DFT results

r2SCAN+rVV10 gives Zn2HgSe3 (space group Cc) a phonon cutoff frequency of 241 cm-1, a highest long-wavelength LO phonon frequency ωLO of 241 cm-1, a first moment of the normalized phonon density of states of 138 cm-1, a Debye temperature θD from the average phonon frequency of 264 K, a maximum phonon gap of 0 cm-1 and a zero-point energy (ZPE) of 25.6 meV/atom. r2SCAN+rVV10 gives WMoTe2S2 (space group P-6m2) (remark: may be too low, without LO-TO splitting) a phonon cutoff frequency of 408 cm-1. DFT-r2SCAN gives Ba7AlB6O18 (space group R-3) (remark: may be too low, without LO-TO splitting) a phonon cutoff frequency of 1246 cm-1. r2SCAN+U predicts that WCrO4 (space group Cmmm) has a phonon cutoff frequency of 838 cm-1, a first moment of the normalized phonon density of states of 407 cm-1, a Debye temperature θD from the average phonon frequency of 781 K, a maximum phonon gap of 0 cm-1, a zero-point energy (ZPE) of 75.7 meV/atom and a cV(298 K) of 0.359 kJ/(kg K). DFT-r2SCAN gives In(NO3)3 (space group Cc) a phonon cutoff frequency of 1551 cm-1, a highest long-wavelength LO phonon frequency ωLO of 1551 cm-1, a first moment of the normalized phonon density of states of 565 cm-1, a Debye temperature θD from the average phonon frequency of 1083 K, a maximum phonon gap of 347 cm-1 and a zero-point energy (ZPE) of 105.0 meV/atom. r2SCAN+rVV10 predicts that CuBiSe2 (space group Pnma) has a phonon cutoff frequency of 210 cm-1, a first moment of the normalized phonon density of states of 119 cm-1, a Debye temperature θD from the average phonon frequency of 228 K, a maximum phonon gap of 8 cm-1, a zero-point energy (ZPE) of 22.1 meV/atom and a cV(298 K) of 0.224 kJ/(kg K). DFT-r2SCAN predicts that ZnMg2F6 (space group P-3m1) has a phonon cutoff frequency of 593 cm-1, a highest long-wavelength LO phonon frequency ωLO of 593 cm-1, a first moment of the normalized phonon density of states of 305 cm-1, a Debye temperature θD from the average phonon frequency of 585 K, a maximum phonon gap of 0 cm-1 and a zero-point energy (ZPE) of 56.7 meV/atom. When AlN (wurtzite, P63mc) is measured, the zone-centre LO phonon is 910 cm⁻¹ (E1, Raman scattering) and the Debye temperature is 1150 K. DFT-r2SCAN gives AlN (space group P42/mnm) a phonon cutoff frequency of 965 cm-1, a highest long-wavelength LO phonon frequency ωLO of 965 cm-1, a first moment of the normalized phonon density of states of 530 cm-1, a Debye temperature θD from the average phonon frequency of 1017 K, a maximum phonon gap of 0 cm-1 and a zero-point energy (ZPE) of 98.6 meV/atom. DFT-r2SCAN predicts that CuBSeS (space group I212121) has a phonon cutoff frequency of 682 cm-1, a highest long-wavelength LO phonon frequency ωLO of 654 cm-1, a first moment of the normalized phonon density of states of 297 cm-1, a Debye temperature θD from the average phonon frequency of 570 K, a maximum phonon gap of 135 cm-1 and a zero-point energy (ZPE) of 55.3 meV/atom. DFT-r2SCAN predicts that orthorhombic Sr2Si has a phonon cutoff frequency of 252 cm-1, a highest long-wavelength LO phonon frequency ωLO of 252 cm-1, a first moment of the normalized phonon density of states of 128 cm-1, a Debye temperature θD from the average phonon frequency of 245 K, a maximum phonon gap of 19 cm-1 and a zero-point energy (ZPE) of 23.7 meV/atom. r2SCAN+rVV10 gives BaTeF (space group C2/m) a phonon cutoff frequency of 303 cm-1, a highest long-wavelength LO phonon frequency ωLO of 302 cm-1, a first moment of the normalized phonon density of states of 130 cm-1, a Debye temperature θD from the average phonon frequency of 249 K, a maximum phonon gap of 31 cm-1 and a zero-point energy (ZPE) of 24.1 meV/atom. r2SCAN+U predicts that CrBaF5 (space group P212121) has a phonon cutoff frequency of 635 cm-1, a highest long-wavelength LO phonon frequency ωLO of 635 cm-1, a first moment of the normalized phonon density of states of 275 cm-1, a Debye temperature θD from the average phonon frequency of 527 K, a maximum phonon gap of 69 cm-1 and a zero-point energy (ZPE) of 51.1 meV/atom. DFT-r2SCAN gives InBaIO6 (space group P312) a phonon cutoff frequency of 712 cm-1, a highest long-wavelength LO phonon frequency ωLO of 712 cm-1, a first moment of the normalized phonon density of states of 354 cm-1, a Debye temperature θD from the average phonon frequency of 680 K, a maximum phonon gap of 61 cm-1 and a zero-point energy (ZPE) of 65.9 meV/atom. DFT-r2SCAN predicts that ordered ZnSe0.5S0.5 (space group P-4m2) has a phonon cutoff frequency of 322 cm-1, a highest long-wavelength LO phonon frequency ωLO of 321 cm-1, a first moment of the normalized phonon density of states of 183 cm-1, a Debye temperature θD from the average phonon frequency of 351 K, a maximum phonon gap of 29 cm-1 and a zero-point energy (ZPE) of 34.0 meV/atom. DFT-r2SCAN predicts that RuZn3 (space group I4/mmm) has a phonon cutoff frequency of 259 cm-1, a first moment of the normalized phonon density of states of 161 cm-1, a Debye temperature θD from the average phonon frequency of 309 K, a maximum phonon gap of 0 cm-1, a zero-point energy (ZPE) of 30.0 meV/atom and a cV(298 K) of 0.318 kJ/(kg K). r2SCAN+rVV10 predicts that AlCl4 (space group C2/m) has a phonon cutoff frequency of 549 cm-1, a first moment of the normalized phonon density of states of 212 cm-1, a Debye temperature θD from the average phonon frequency of 406 K, a maximum phonon gap of 51 cm-1, a zero-point energy (ZPE) of 39.4 meV/atom and a cV(298 K) of 0.661 kJ/(kg K).